Calculated properties

## BAlN2 [P-4m2]
PET-OMAD-S (machine-learned potential) results
unit-cell volume: 32.27 Å³
number of atoms in the cell: 4

## CrSeCl [Pmmn]
r²SCAN+rVV10 results
conventional cell volume: 128.3 Å³
number of atoms in the cell: 6

## ordered Nb0.5Ta0.5Mo [P4/mmm]
PET-OMAD-S (machine-learned potential) results
unit cell volume (4 atoms): 65.19 Å³

## BaCa2Zn2MgCd [R3m]
HSE results
conventional cell volume (hexagonal axes, 21 atoms): 669.9 Å³

## Mn2RhIn [I4/mmm]
r²SCAN results
volume of the unit cell (Z = 2): 127.0 Å³
volume per atom: 15.88 Å³

## VSi [P213]
MS2 results
unit cell volume (8 atoms): 104.7 Å³

## zinc polonide [F-43m]
B3PW91 results
conventional cell volume (Z = 4): 255.8 Å³

## VMoCu10 [C2/m]
GGA-PBEsol results
unit cell volume: 289.4 Å³
number of formula units Z: 2
volume per atom: 12.06 Å³

## Pb2SSe [P-1]
GGA-PBEsol results
remark: doubtful: it relaxed to a cell whose proportions differ from the given one's by over 8%
unit-cell volume: 107.7 Å³
number of formula units Z: 1

## Ir2Rh [Immm]
r²SCAN results
unit cell volume: 84.61 Å³
number of formula units Z: 2
volume per atom: 14.10 Å³

## Cs2MgSnS4 [I-42m]
r²SCAN-L results
unit cell volume: 476.6 Å³
number of atoms in the cell: 16
volume per atom: 29.79 Å³

## CaPt4Ga2Al [R-3m]
r²SCAN results
unit cell volume (hexagonal axes): 412.8 Å³
number of atoms in the cell: 24

## PrC12Br2 [Imma]
r²SCAN+rVV10 results
unit cell volume (60 atoms): 884.4 Å³

## Bi6FeTi4O18 [Fmm2]
r²SCAN+U results
unit cell volume: 1547 Å³
number of formula units Z: 4

## Mg2ZrIn [C2/m]
HSE results
unit cell volume: 171.0 Å³
number of formula units Z: 2

## zirconium orthosilicate [F-43m]
SevenNet-l3i5 (machine-learned potential) results
unit cell volume (Z = 4): 577.7 Å³

## MgPbF6 [Fm-3m]
HSE results
unit cell volume (Z = 4): 528.1 Å³

## yttrium monophosphide [Fm-3m]
GGA-PBEsol results
unit cell volume (8 atoms): 175.9 Å³

## TmAgSe2 [P-421m]
SevenNet-0 (machine-learned potential) results
volume of the unit cell (Z = 2): 195.0 Å³
volume per atom: 24.38 Å³

## CaPb2SnTe4 [P4/mmm]
r²SCAN results
unit cell volume (Z = 1): 271.0 Å³

## BaAgCuTe2 [P4/nmm]
HSE06+D3 results
volume of the conventional unit cell (Z = 2): 257.7 Å³

## SrAlSiN3 [P21]
PET-OMAD-S (machine-learned potential) results
unit-cell volume: 146.4 Å³
number of atoms in the cell: 12
volume per atom: 12.20 Å³

## NaBaP3O9 [P212121]
r²SCAN+rVV10 results
volume of the conventional unit cell (56 atoms): 767.8 Å³

## IrNiGe2 [P21/m]
PW91 results
volume of the unit cell: 122.0 Å³
number of atoms in the cell: 8
volume per atom: 15.25 Å³

## AlMoO3 [C2/c]
r²SCAN+U results
cell volume V: 494.4 Å³
number of atoms in the cell: 40

## AgHgSbS3 [Cc]
LDA results
unit-cell volume (Z = 4): 517.7 Å³
volume per atom: 21.57 Å³

## α-cesium fluorosulfite
r²SCAN results
unit cell volume: 421.8 Å³
number of atoms in the cell: 20
volume per atom: 21.09 Å³

## CuGePSe [R3m]
r²SCAN results
cell volume (hexagonal axes): 244.1 Å³
number of formula units Z: 3

## Rh6Al2B [Fm-3m]
GGA-PBEsol results
unit cell volume (36 atoms): 469.9 Å³

## InGaPSb [P3m1]
GGA-PBE results
unit cell volume (4 atoms): 113.3 Å³
volume per atom: 28.34 Å³

## Y2PdAuAl4 [Amm2]
r²SCAN results
unit cell volume: 305.7 Å³
number of formula units Z: 2

## chrome carbide [Cmcm]
PET-OMat-S (machine-learned potential) results
unit cell volume: 178.8 Å³
number of formula units Z: 4